First-principles data

Formula & Space group & System & Functional & Result \\
\hline
Al$_{2}$GaZr & P4/mmm, #123 & - & HSEsol+SOC & DOS near E$_{F}$ (about ±0.2 eV) 0.425 states/eV per atom; mean carrier speed at the Fermi energy 7.184 10⁵ m/s; Hill-averaged shear modulus G$_{H}$ 63.59 GPa; VRH-averaged elastic modulus E 160.3 GPa; C$_{11}$ 190.8 GPa; C$_{12}$ 85.40 GPa \\
CuVTi$_{2}$ & P4$_{2}$/mmc, #131 & using the Ti$_{2}$VAu cell parameters & HSE06 & DOS near E$_{F}$ (about ±0.2 eV) 0.709 states/eV per atom \\
FeMn3Ni3 & R3m & +0.8% uniaxial strain along [0001] & r2SCAN & DOS near E$_{F}$ (about ±0.2 eV) 1.478 states/eV per atom; energy relative to the unstrained structure 0.955 meV/atom; uniaxial stress σ (positive in tension) 3.529 GPa \\
RePt5 & Cmmm & - & r2SCAN & DOS near E$_{F}$ (about ±0.2 eV) 1.013 states/eV per atom \\
WTiTa & Imma, #74 & - & LDA & DOS near E$_{F}$ (about ±0.2 eV) 0.973 states/eV per atom \\
NiPdFeCo & P2/m, #10 & - & WC & DOS near E$_{F}$ (about ±0.2 eV) 0.841 states/eV per atom; mean carrier speed at the Fermi energy 3.123 10⁵ m/s; spin polarization around the Fermi energy -66.58 %; maximum local spin moment 2.805 Bohr magnetons \\
hcp Ru & P63/mmc & +2.25% shear strain between [1-100] and [0001] & PBEsol & DOS near E$_{F}$ (about ±0.2 eV) 0.794 states/eV per atom; mean carrier speed at the Fermi energy 6.573 10⁵ m/s; energy relative to the unstrained structure 4.410 meV/atom; shearing stress 4.691 GPa \\
CdMgTe$_{2}$ & P4/mmm, #123 & - & r2SCAN & DOS near E$_{F}$ (about ±0.2 eV) 0.292 states/eV per atom; mean carrier speed at the Fermi energy 3.539 10⁵ m/s \\
AlRhZr & P$\bar{6}$2m, #189 & - & OFR2 & DOS near E$_{F}$ (about ±0.2 eV) 0.601 states/eV per atom \\
In & Cmcm, #63 & - & LDA & DOS near E$_{F}$ (about ±0.2 eV) 0.453 states/eV per atom \\
SnLaO & P4/nmm, #129 & - & GAM & DOS near E$_{F}$ (about ±0.2 eV) 0.263 states/eV per atom \\
Nb2PtCu & I4/mmm & - & WC & DOS near E$_{F}$ (about ±0.2 eV) 0.706 states/eV per atom; mean carrier speed at the Fermi energy 5.444 10⁵ m/s \\
Pd$_{3}$CoSr$_{2}$Ge$_{4}$ & P$\bar{4}$m2, #115 & - & MS-PBEl & DOS near E$_{F}$ (about ±0.2 eV) 0.479 states/eV per atom; spin polarization around the Fermi energy -4.95 %; maximum local spin moment 1.367 Bohr magnetons \\
Al$_{2}$In$_{2}$NSb$_{3}$ & P3m1, #156 & - & LAK & DOS near E$_{F}$ (about ±0.2 eV) 0.130 states/eV per atom \\
AlRu$_{9}$ & P$\bar{6}$m2, #187 & (11$\bar{2}$0) plane strained biaxially by -1.5%, remaining dimensions unchanged & MS1 & DOS near E$_{F}$ (about ±0.2 eV) 0.712 states/eV per atom \\
layered perovskite MoSr$_{2}$O$_{4}$ & - & - & TPSS & DOS near E$_{F}$ (about ±0.2 eV) 0.356 states/eV per atom \\
Ni$_{7}$Fe$_{2}$ & P$\bar{6}$2m, #189 & +1.2% (10$\bar{1}$0) biaxial strain & r2SCAN & DOS near E$_{F}$ (about ±0.2 eV) 0.829 states/eV per atom; spin polarization around the Fermi energy -66.16 %; maximum local spin moment 2.994 Bohr magnetons; energy relative to the unstrained structure 3.235 meV/atom; average in-plane stress (σ$_{xx}$ + σ$_{yy}$)/2 (tensile > 0) 4.109 GPa \\
MoHf$_{5}$ & Cmmm, #65 & using the Ta$_{5}$Mo cell parameters & r2SCAN & DOS near E$_{F}$ (about ±0.2 eV) 1.062 states/eV per atom \\
HfFeIr2 & P4/mmm & - & LDA & DOS near E$_{F}$ (about ±0.2 eV) 1.052 states/eV per atom; mean carrier speed at the Fermi energy 3.631 10⁵ m/s; spin polarization around the Fermi energy -45.79 %; maximum local spin moment 1.496 Bohr magnetons \\
AgPdZrMg & F$\bar{4}$3m, #216 & (110) slab, 9.3 Å thick layer & TM & DOS near E$_{F}$ (about ±0.2 eV) 0.679 states/eV per atom \\
AlGaVTi & Pmmm, #47 & - & HISS & DOS near E$_{F}$ (about ±0.2 eV) 0.315 states/eV per atom; mean carrier speed at the Fermi energy 5.690 10⁵ m/s; Hill-averaged shear modulus G$_{H}$ 81.52 GPa; VRH-averaged elastic modulus E 204.4 GPa; Poisson's ratio (Voigt–Reuss–Hill average) 0.254; longitudinal sound velocity v$_{l}$ (polycrystalline) 6.690 km s⁻¹ \\
AlCu$_{2}$Ba & R$\bar{3}$m, #166 & - & LAK & DOS near E$_{F}$ (about ±0.2 eV) 0.508 states/eV per atom; mean carrier speed at the Fermi energy 5.828 10⁵ m/s \\
Cu$_{4}$Ca$_{2}$SiGe & P$\bar{3}$m1, #164 & (10$\bar{1}$0) slab, 7.1 Å thick layer & r2SCAN & DOS near E$_{F}$ (about ±0.2 eV) 0.282 states/eV per atom \\
PdPt$_{7}$ & Fm$\bar{3}$m, #225 & +0.75% (001) biaxial strain & LDA & DOS near E$_{F}$ (about ±0.2 eV) 1.919 states/eV per atom \\